Simulation summary

A vacancy on the Se sublattice (V$_\text{Se}$) in AgIn$_5$Se$_8$ (P$\bar{4}$2m) (site 4n at 0.28 0.28 0.88, in the growth that favours it most) was studied in r2SCAN+rVV10 with HSE06 band edges, where its E$_f$(q = +2, E$_F$ = E$_{VBM}$) equals 1.08 eV, its E$_f$(q = +1, E$_F$ = E$_{VBM}$) equals 1.00 eV, its E$_f$(q = 0, E$_F$ = E$_{VBM}$) equals 1.16 eV, its E$_f$(q = -1, E$_F$ = E$_{VBM}$) equals 2.35 eV and its E$_f$(q = -2, E$_F$ = E$_{VBM}$) equals 3.94 eV.
Within r2SCAN with HSE06 band edges, Li on Zn's site in CdZnS2 (Pmc21) (in the growth that favours it most) is found to have an E$_f$(q = +1, E$_F$ = E$_{VBM}$) of 1.25 eV, an E$_f$(q = 0, E$_F$ = E$_{VBM}$) of 1.29 eV and an E$_f$(q = -1, E$_F$ = E$_{VBM}$) of 1.42 eV.
Within r2SCAN with HSE06 band edges, Y vacancy in YOF (Pnma) (in the growth that favours it most) (remark: further charges may be stable) is found to have an E$_f$(q = +3, E$_F$ = E$_{VBM}$) of 3.31 eV, an E$_f$(q = +2, E$_F$ = E$_{VBM}$) of 3.40 eV, an E$_f$(q = +1, E$_F$ = E$_{VBM}$) of 4.65 eV, an E$_f$(q = 0, E$_F$ = E$_{VBM}$) of 5.96 eV, an E$_f$(q = -1, E$_F$ = E$_{VBM}$) of 7.83 eV and an E$_f$(q = -2, E$_F$ = E$_{VBM}$) of 9.55 eV.
A vacancy on the Ca sublattice (V$_\text{Ca}$) in SrCa(CO$_3$)$_2$ (Pmc2$_1$) (in the growth that favours it most) was studied in r2SCAN with HSE06 band edges (remark: further charges may be stable), where its E$_f$(q = -1, E$_F$ = E$_{VBM}$) equals 3.72 eV and its E$_f$(q = -2, E$_F$ = E$_{VBM}$) equals 6.15 eV.
Within r2SCAN+rVV10 with HSE06 band edges, a vacancy on the S sublattice (V$_\text{S}$) in C$_{14}$H$_{12}$Ag$_2$N$_8$S$_2$ (Aea2) (in equilibrium with the phases into which the crystal would decompose) is found to have an E$_f$(q = 0, E$_F$ = E$_{VBM}$) of 0.81 eV.
Within r2SCAN with HSE06 band edges, an O self-interstitial (O$_\text{i}$) in Mg$_3$ZnO$_4$ (Cmmm) (in the growth that favours it most) is found to have an E$_f$(q = 0, E$_F$ = E$_{VBM}$) of 3.56 eV, an E$_f$(q = -1, E$_F$ = E$_{VBM}$) of 8.09 eV and an E$_f$(q = -2, E$_F$ = E$_{VBM}$) of 12.33 eV.
Within r2SCAN with HSE06 band edges, a vacancy on the Mg sublattice (V$_\text{Mg}$) in CaMgGe (Pnma) (in the growth that favours it most) is found to have an E$_f$(q = 0, E$_F$ = E$_{VBM}$) of 1.14 eV, an E$_f$(q = -1, E$_F$ = E$_{VBM}$) of 1.15 eV and an E$_f$(q = -2, E$_F$ = E$_{VBM}$) of 1.17 eV.
Within r2SCAN+rVV10 with HSE06 band edges, a vacancy on the Ba sublattice (V$_\text{Ba}$) in Ba$_6$Te$_3$SeS$_2$ (C2/m) (site 8j at 0.25 0.33 0.73, in the growth that favours it most) is found to have an E$_f$(q = +4, E$_F$ = E$_{VBM}$) of 1.59 eV, an E$_f$(q = +3, E$_F$ = E$_{VBM}$) of 1.44 eV, an E$_f$(q = +2, E$_F$ = E$_{VBM}$) of 1.17 eV, an E$_f$(q = +1, E$_F$ = E$_{VBM}$) of 1.95 eV, an E$_f$(q = 0, E$_F$ = E$_{VBM}$) of 2.40 eV and an E$_f$(q = -1, E$_F$ = E$_{VBM}$) of 2.81 eV.
N on O's site in Na4MgTeO6 (C2) (site 4c at 0.2 0.65 0.71, in the growth that favours it most) was studied in r2SCAN with HSE06 band edges, where its E$_f$(q = +1, E$_F$ = E$_{VBM}$) equals 2.30 eV, its E$_f$(q = 0, E$_F$ = E$_{VBM}$) equals 3.65 eV and its E$_f$(q = -1, E$_F$ = E$_{VBM}$) equals 6.67 eV.
Within r2SCAN with HSE06 band edges, Zn vacancy in ZnAlAsSe (R3m) (in the growth that favours it most) (remark: further charges may be stable) is found to have an E$_f$(q = -1, E$_F$ = E$_{VBM}$) of 2.41 eV and an E$_f$(q = -2, E$_F$ = E$_{VBM}$) of 3.71 eV.
A Si self-interstitial (Si$_\text{i}$) in Ca$_4$SiN$_4$ (P2$_1$/c) (in the growth that favours it most) was studied in r2SCAN with HSE06 band edges (remark: further charges may be stable), where its E$_f$(q = +1, E$_F$ = E$_{VBM}$) equals 2.24 eV, its E$_f$(q = 0, E$_F$ = E$_{VBM}$) equals 4.13 eV and its E$_f$(q = -1, E$_F$ = E$_{VBM}$) equals 5.89 eV.
Within r2SCAN+rVV10 with HSE06 band edges, a N-on-Se substitution (N$_\text{Se}$) in W$_2$MoSe$_2$S$_4$ (P$\bar{6}$m2) (in the growth that favours it most) is found to have an E$_f$(q = 0, E$_F$ = E$_{VBM}$) of 1.35 eV and an E$_f$(q = -1, E$_F$ = E$_{VBM}$) of 1.82 eV.
A F-on-O substitution (F$_\text{O}$) in LiTlHPO$_3$ (C2) (site 4c at 0.14 0.19 0.27, in equilibrium with the phases into which the crystal would decompose) was studied in r2SCAN+rVV10 with HSE06 band edges, where its E$_f$(q = +1, E$_F$ = E$_{VBM}$) equals -1.83 eV, its E$_f$(q = 0, E$_F$ = E$_{VBM}$) equals 2.27 eV and its E$_f$(q = -1, E$_F$ = E$_{VBM}$) equals 5.07 eV.
A vanadium-on-Al substitution in wurtzite AlAs (P6$_3$mc) (in the growth that favours it most) was studied in r2SCAN with HSE06 band edges, where its E$_f$(q = +2, E$_F$ = E$_{VBM}$) equals 1.58 eV, its E$_f$(q = +1, E$_F$ = E$_{VBM}$) equals 1.24 eV, its E$_f$(q = 0, E$_F$ = E$_{VBM}$) equals 1.29 eV, its E$_f$(q = -1, E$_F$ = E$_{VBM}$) equals 3.00 eV and its E$_f$(q = -2, E$_F$ = E$_{VBM}$) equals 5.70 eV.
Sn on As's site in Cd2SiAs4 (Pnma) (site 4c at 0.11 0.25 0.43, in the growth that favours it most) was studied in r2SCAN with HSE06 band edges, where its E$_f$(q = 0, E$_F$ = E$_{VBM}$) equals 1.06 eV and its E$_f$(q = -1, E$_F$ = E$_{VBM}$) equals 1.08 eV.
An O self-interstitial (O$_\text{i}$) in stibioclaudetite (SbAsO$_3$) (P2$_1$/c) (in the growth that favours it most) was studied in r2SCAN+rVV10 with HSE06 band edges, where its E$_f$(q = +2, E$_F$ = E$_{VBM}$) equals -0.04 eV, its E$_f$(q = +1, E$_F$ = E$_{VBM}$) equals 0.43 eV, its E$_f$(q = 0, E$_F$ = E$_{VBM}$) equals 0.99 eV and its E$_f$(q = -2, E$_F$ = E$_{VBM}$) equals 6.60 eV.
Within r2SCAN with HSE06 band edges, an In-on-Cd substitution (In$_\text{Cd}$) in MgCdO$_2$ (Cm) (site 2a at 0.51 0 0.51, in the growth that favours it most) is found to have an E$_f$(q = +1, E$_F$ = E$_{VBM}$) of -2.28 eV and an E$_f$(q = 0, E$_F$ = E$_{VBM}$) of 0.07 eV.
A Li-on-Cd substitution (Li$_\text{Cd}$) in AgCuCdGeSe$_4$ (I$\bar{4}$) (in the growth that favours it most) was studied in r2SCAN+rVV10 with HSE06 band edges, where its E$_f$(q = 0, E$_F$ = E$_{VBM}$) equals 0.70 eV and its E$_f$(q = -1, E$_F$ = E$_{VBM}$) equals 0.76 eV.
A Tb-on-Sr substitution (Tb$_\text{Sr}$) in SrAl$_2$Se$_4$ (Cccm) (in the growth that favours it most) was studied in r2SCAN+rVV10 with HSE06 band edges, where its E$_f$(q = +1, E$_F$ = E$_{VBM}$) equals -1.64 eV, its E$_f$(q = 0, E$_F$ = E$_{VBM}$) equals 1.54 eV, its E$_f$(q = -1, E$_F$ = E$_{VBM}$) equals 5.37 eV, its E$_f$(q = -2, E$_F$ = E$_{VBM}$) equals 9.45 eV and its E$_f$(q = -3, E$_F$ = E$_{VBM}$) equals 13.85 eV.
Within r2SCAN with HSE06 band edges, a H interstitial (H$_\text{i}$) in ScVO$_2$(SeO$_3$)$_2$ (P2$_1$/c) (in the growth that favours it most) is found to have an E$_f$(q = +1, E$_F$ = E$_{VBM}$) of -1.52 eV, an E$_f$(q = 0, E$_F$ = E$_{VBM}$) of 0.52 eV and an E$_f$(q = -1, E$_F$ = E$_{VBM}$) of 5.14 eV.
Within r2SCAN+rVV10 with HSE06 band edges, a Te self-interstitial (Te$_\text{i}$) in Na$_{14}$Mg$_2$Te$_9$ (P$\bar{3}$) (in the growth that favours it most) (remark: further charges may be stable) is found to have an E$_f$(q = +3, E$_F$ = E$_{VBM}$) of 0.14 eV, an E$_f$(q = +2, E$_F$ = E$_{VBM}$) of -0.30 eV, an E$_f$(q = +1, E$_F$ = E$_{VBM}$) of 0.32 eV, an E$_f$(q = 0, E$_F$ = E$_{VBM}$) of 0.87 eV, an E$_f$(q = -1, E$_F$ = E$_{VBM}$) of 2.95 eV and an E$_f$(q = -2, E$_F$ = E$_{VBM}$) of 5.38 eV.
F on O's site in T-YTaO4 (I41/a) (in the growth that favours it most) was studied in r2SCAN with HSE06 band edges, where its E$_f$(q = +1, E$_F$ = E$_{VBM}$) equals -3.33 eV and its E$_f$(q = 0, E$_F$ = E$_{VBM}$) equals 1.59 eV.
Within r2SCAN with HSE06 band edges, Ti on Ta's site in Y3TaO7 (C2221) (in the growth that favours it most) (remark: further charges may be stable) is found to have an E$_f$(q = +1, E$_F$ = E$_{VBM}$) of 0.37 eV, an E$_f$(q = 0, E$_F$ = E$_{VBM}$) of 1.25 eV, an E$_f$(q = -1, E$_F$ = E$_{VBM}$) of 2.19 eV and an E$_f$(q = -2, E$_F$ = E$_{VBM}$) of 6.51 eV.
Within r2SCAN with HSE06 band edges, an In self-interstitial (In$_\text{i}$) in Ca$_3$InP$_3$ (Pnma) (in the growth that favours it most) is found to have an E$_f$(q = +3, E$_F$ = E$_{VBM}$) of -0.32 eV, an E$_f$(q = +1, E$_F$ = E$_{VBM}$) of 1.71 eV, an E$_f$(q = 0, E$_F$ = E$_{VBM}$) of 3.14 eV, an E$_f$(q = -2, E$_F$ = E$_{VBM}$) of 6.15 eV and an E$_f$(q = -3, E$_F$ = E$_{VBM}$) of 7.67 eV.